| crystal | space group | case | theory | remark | result |
|---|---|---|---|---|---|
| 2D heterostructure WS2/PdSe2 | - | - | r2SCAN+rVV10 with HSE06 band edges | this method failed a lab check: barrier for holes | hole barrier from the lower sheet into the upper -0.151 eV |
| CaMg3C8 | Immm, No. 71 | - | AM05 | - | mean electronic relative permittivity 4.010; long-wavelength refractive index (mean over directions) 2.002 |
| BiFe2I8 | Cm, No. 8 | - | r2SCAN+U+rVV10 | - | energy above hull 84 meV/atom; density 4.97 g/cm³; formation energy with spin-orbit coupling -0.303 eV/atom |
| Hf2CoNi6 | - | (001) film, about 12 Å thick (on the ordered crystal's own axes), with Pt for the outermost Ni | HSE06 hybrid DFT | doubtful | work function 5.19 eV |
| Sr3P2 | C2/m | - | BLYP | - | electron effective mass 0.24 electron masses |
| C7H13InO2 | P-1 | - | r2SCAN+rVV10 | - | electron effective mass 3.30 electron masses |
| I4/mmm TiAl3(112) on P42/mnm IrO2(100) | - | - | r2SCAN+rVV10 | - | work of separation 4.67 J/m²; shortest distance across 1.76 Å; contact potential -2.01 eV |
| SrAg3In2 | P63/mmc | - | r2SCAN meta-GGA | - | interband ε2 (3 eV) 9.4; interband ε2 (5 eV) 3.9 |
| Rb3K4O2I3 | Immm, No. 71 | - | r2SCAN+rVV10 | - | hole mass (along b) 0.54 m_e; hole mass (along a) 9.5 m_e |
| YScGa2N4 | I-4m2, No. 119 | - | LMBJ | - | computed smallest direct gap 2.484 eV |
| Na2Be4(B2O5)(BO3)2 | P1 | - | revPBE | - | volume 10.2 Å³ per atom |
| Sr2HoSbO6 | P21/c, No. 14 | at 600 K | r2SCAN meta-GGA | - | lattice thermal conductivity (a) 1.9 W/(m K); lattice thermal conductivity (b) 1.9 W/(m K); lattice thermal conductivity (c) 1.9 W/(m K) |